Ti2CSb (P63/mmc) | AM05 | cell volume (Z = 2): 117.1 Å³
Cr₆YNd (#160) | DFT (PBE) | cell volume (hexagonal axes): 1165 Å³ | number of formula units Z: 9 | volume per atom: 16.18 Å³
InOs₄TaHf₂ (#123) | DFT (r2SCAN) | cell volume (Z = 1): 133.2 Å³ | volume per atom: 16.65 Å³
TiNbPb₂O₆ (#99) | DFT-LDA (remark: doubtful) | cell volume: 124.1 Å³ | number of atoms in the cell: 10
K2NiF4-type C2S | hybrid DFT (HSE06) | cell volume (Z = 2): 147.8 Å³ | volume per atom: 10.56 Å³
AlGa₂BN₄ (#156) | rev-vdW-DF2 | cell volume: 74.03 Å³ | number of atoms in the cell: 8 | volume per atom: 9.253 Å³
CaInGa (C2/m) | DFT (r2SCAN) | cell volume: 289.1 Å³ | number of formula units Z: 4
hafnium orthosilicate (#216) | hybrid DFT (HSE06) | cell volume: 546.4 Å³ | number of atoms in the cell: 24
CdMgSe₂ (#122) | PET-OMAD-S (machine-learned potential) | cell volume (16 atoms): 434.0 Å³
Mo₅V₃ (#123) | r2SCAN+rVV10+SOC | cell volume (Z = 1): 116.4 Å³ | volume per atom: 14.55 Å³
Pb₂MgSSe₂ (#156) | DFT (r2SCAN) | cell volume (Z = 1): 152.6 Å³ | volume per atom: 25.44 Å³
Re₂MoSe₄ (#1) | DFT (r2SCAN) | cell volume: 302.9 Å³ | number of atoms in the cell: 14
CuScSrTe₃ (#63) | DFT (r2SCAN) | cell volume (Z = 4): 675.2 Å³ | volume per atom: 28.13 Å³
ZrSi₃O₈ (#12) | CHGNet 0.3.0 (machine-learned potential) | cell volume (24 atoms): 220.2 Å³ | volume per atom: 9.176 Å³
orthorhombic tin(II) selenide (#62) | rVV10 | cell volume (Z = 4): 231.1 Å³ | volume per atom: 28.89 Å³
CuCoTi (#63) | DFT (r2SCAN) | cell volume: 150.6 Å³ | number of formula units Z: 4 | volume per atom: 12.55 Å³
ZrB₈ (#166) | DFT (r2SCAN) | cell volume (hexagonal axes): 1533 Å³ | number of atoms in the cell: 189
TiMgSiO₅ (#9) | DFT (r2SCAN) | cell volume: 355.5 Å³ | number of formula units Z: 4 | volume per atom: 11.11 Å³
PbBi₂SrO₆ (#146) | SevenNet-0 (machine-learned potential) | cell volume (hexagonal axes, 30 atoms): 508.7 Å³
gallium orthovanadate (#13) | DFT (r2SCAN) | cell volume: 115.4 Å³ | number of atoms in the cell: 12 | volume per atom: 9.620 Å³
MoLiF₄ (#65) | DFT (r2SCAN) | cell volume: 278.4 Å³ | number of formula units Z: 4
AlB5N6 (P-6m2) | CHGNet 0.3.0+D3(BJ) (machine-learned potential) | cell volume (Z = 1): 118.6 Å³ | volume per atom: 9.879 Å³
NiH (P63mc) | DFT (r2SCAN) | cell volume (4 atoms): 27.32 Å³
AlNiNa₂O₄ (#74) | DFT (r2SCAN) | cell volume: 301.8 Å³ | number of atoms in the cell: 32 | volume per atom: 9.430 Å³
AlNiIrMn (#47) | DFT (PBEsol) | cell volume (4 atoms): 51.05 Å³ | volume per atom: 12.76 Å³
C₂H₇O₈PSr (#14) | r2SCAN+rVV10 | cell volume (76 atoms): 708.3 Å³
Bi₂SrO₆ (#162) | MS1 | cell volume (Z = 1): 148.2 Å³
AlSi (#166) | DFT (r2SCAN) | cell volume (hexagonal axes): 254.3 Å³ | number of formula units Z: 6
Pb₄BaS₅ (#166) | r2SCAN+rVV10 | cell volume (hexagonal axes): 823.5 Å³ | number of atoms in the cell: 30
GaMo₄C₂P (#187) | DFT (PBEsol) | cell volume (Z = 1): 102.2 Å³ | volume per atom: 12.77 Å³
Ag₄PdSc (#216) | vdW-DF2 | cell volume (Z = 4): 489.1 Å³
AgNiCo (#107) | DFT-LDA | cell volume: 72.64 Å³ | number of atoms in the cell: 6 | volume per atom: 12.11 Å³